- ordered In0.5Ga0.5As in P3m1: PBEsol+D3(BJ) cell volume (4 atoms) 99.12 Å³
- Y3Ni4As4 in Immm: r2SCAN cell volume 375.8 Å³, number of formula units Z 2, volume per atom 17.08 Å³
- ScTaW2C4 in P63mc: r2SCAN volume of the conventional unit cell 174.7 Å³, number of atoms in the cell 16, volume per atom 10.92 Å³
- RbKPdTeO5 in C2/m: r2SCAN unit cell volume 682.6 Å³, number of formula units Z 4
- SrB2C2 in P4/mbm: PET-OMat-S (machine-learned potential) cell volume V (10 atoms) 120.3 Å³
- UAs2 in P4/nmm: r2SCAN unit cell volume 131.5 Å³, number of atoms in the cell 6
- SrCeCuO4 in I4mm: SevenNet-l3i5 (machine-learned potential) volume of the unit cell 187.2 Å³, number of atoms in the cell 14, volume per atom 13.37 Å³
- PtPdSi in F-43m: PBE conventional cell volume 188.4 Å³, number of formula units Z 4
- Na8(O2)(PO4)2 in P-1: PBEsol unit cell volume 269.6 Å³, number of atoms in the cell 20
- InAlCl6 in C2: r2SCAN+rVV10 unit cell volume 387.8 Å³, number of formula units Z 2
- HfReSi in P-62m: r2SCAN cell volume (9 atoms) 140.9 Å³
- MgZr2O5 in Cmcm: PBEsol volume of the unit cell (Z = 4) 427.8 Å³